1. Tl3Ce2MnS6 (C2/m, monoclinic): r2SCAN+rVV10 cell volume V 615.6 Å³, number of formula units Z 2
2. Zn2SSe (P-4m2, tetragonal): PET-MAD-S 1.6 (machine-learned potential) unit-cell volume (4 atoms) 84.51 Å³